Simulation summary

formula & space group & functional & cell volume (hexagonal axes) [Å³] & number of formula units Z \\
\hline
InGaZnO4 & R3m & PET-OMAD-S+D3(BJ) (machine-learned potential) & 241.8 & 3 \\